Computed values

Within r2SCAN, Y2Fe3B6 (space group Cmmm) is found to have a total magnetic moment of 0.00 μB per formula unit.
cubic Nb<sub>3</sub>CrC<sub>4</sub> (space group Pm-3m, #221) was studied in r2SCAN+SOC (remark: another spin order may be lower), where its magnetic moment equals 2.33 μB per formula unit.
double perovskite Ba<sub>2</sub>NiOsO<sub>6</sub> was studied in r2SCAN, where its net moment per formula unit equals 4.0 μB.
cubic Ni<sub>2</sub>Zn<sub>3</sub>Ge (space group Fd-3m, #227) was studied in r2SCAN, where its total magnetic moment equals 0.00 μB per formula unit.
Sr3FeAlO7 (space group I4mm) was studied in r2SCAN, where its magnetic moment equals 3.70 μB per formula unit.
tetragonal LiCdPO<sub>4</sub> (space group I-4, #82) was studied in r2SCAN+rVV10, where its total magnetic moment per formula unit equals 0.00 μB.
Within r2SCAN, monoclinic Tl<sub>2</sub>HfO<sub>3</sub> (space group P2<sub>1</sub>/m, #11) is found to have a magnetic moment of 0.00 μB/formula unit.
orthorhombic ZrNiBeB (space group Cmcm, #63) was studied in r2SCAN, where its magnetic moment per formula unit equals 0.00 μB.
Within HSE06, rhombohedral YInS<sub>2</sub> (space group R-3m, #166) is found to have a total magnetic moment of 0.00 μB/formula unit.
orthorhombic MnVO<sub>4</sub> (space group Cmcm, #63) was studied in r2SCAN (remark: other calculations of this phase find no net moment), where its magnetic moment equals 4.00 μB/formula unit.
Within WC, monoclinic Ag<sub>4</sub>Cu<sub>2</sub>Ni<sub>3</sub> (space group Cm, #8) (remark: another spin order may be lower) is found to have a net magnetic moment of 0.71 μB per formula unit.
tetragonal MgMnSi (space group P4/nmm, #129) was studied in r2SCAN, where its magnetic moment equals 0.00 μB/formula unit.
Within r2SCAN+rVV10, monoclinic TiMn<sub>5</sub>Cu<sub>3</sub>Sn (space group Cm, #8) is found to have a total spin moment per formula unit of 0.00 μB.
Within r2SCAN, Na2LiSi3B3 (space group P63/mcm) is found to have a net magnetic moment of 0.00 μB per formula unit.
tetragonal Ca<sub>2</sub>Ru<sub>3</sub>IrSi<sub>4</sub> (space group P4<sub>2</sub>/mcm, #132) was studied in r2SCAN, where its net magnetic moment equals 0.00 μB/formula unit.
Within HISS, NaNiCl3 (space group #148) (remark: another spin order may be lower) is found to have a magnetic moment of 2.0 μB/formula unit.
monoclinic Ni<sub>6</sub>Zn<sub>5</sub>Ga (space group P2/m, #10) was studied in r2SCAN, where its magnetic moment equals 0.00 μB per formula unit.
Within PBE, Gd2GaAsS2 (space group P-3m1) is found to have a net moment of 0.00 μB/formula unit.
hexagonal ZrTiTe<sub>2</sub> (space group P-6m2, #187) was studied in r2SCAN+rVV10, where its net magnetic moment equals 0.00 μB per formula unit.
Within PBEsol, monoclinic CoNi<sub>5</sub>Cu<sub>2</sub> (space group Pm, #6) (remark: another spin order may be lower) is found to have a net magnetic moment of 4.44 μB/formula unit.
Within r2SCAN, LiMgRhAl (space group F-43m) is found to have a magnetic moment of 0.00 μB/formula unit.
orthorhombic Mg<sub>3</sub>InN<sub>3</sub> (space group Ima2, #46) was studied in r2SCAN, where its total magnetic moment equals 0.00 μB/formula unit.
Within r2SCAN+rVV10, monoclinic Y<sub>2</sub>MgSe<sub>4</sub> (space group C2/m, #12) is found to have a net moment per formula unit of 0.00 μB.
cubic V<sub>4</sub>SiSe<sub>4</sub>S<sub>4</sub> (space group F-43m, #216) was studied in r2SCAN (remark: the magnetic order is undecided), where its net magnetic moment equals 0.00 μB per formula unit.
Within PBEsol, orthorhombic PtFe<sub>5</sub> (space group Cmmm, #65) is found to have a total magnetic moment per formula unit of 13.99 μB.
Within r2SCAN+rVV10, 4Hb-TaS<sub>2</sub> (remark: the magnetic order is undecided) is found to have a total magnetic moment of 0.00 μB/formula unit.
orthorhombic Sr<sub>3</sub>C<sub>4</sub>Te (space group Immm, #71) was studied in r2SCAN, where its net magnetic moment equals 0.00 μB/formula unit.
monoclinic CuCl<sub>3</sub> (space group C2/m, #12) was studied in HISS, where its total magnetic moment equals 0.00 μB/formula unit.
Within r2SCAN+rVV10, P2TeS2 (space group C2/m) is found to have a total magnetic moment of 0.00 μB/formula unit.
orthorhombic Sr<sub>3</sub>ZrO<sub>5</sub> (space group Pmc2<sub>1</sub>, #26) was studied in r2SCAN, where its total spin moment equals 0.00 μB/formula unit.
Within r2SCAN+U, cubic SrLaFeTiO<sub>6</sub> (space group F-43m, #216) is found to have a total magnetic moment of 0.00 μB per formula unit.
Ba24Nb15VO64 (space group R3m) was studied in r2SCAN, where its total magnetic moment equals 0.00 μB per formula unit.